Computed values

DFT (PBEsol) predicts that CsLiH4N2 (Pm) has a unit cell volume of 106.4 Å³, a number of formula units Z of 1 and a volume per atom of 13.30 Å³.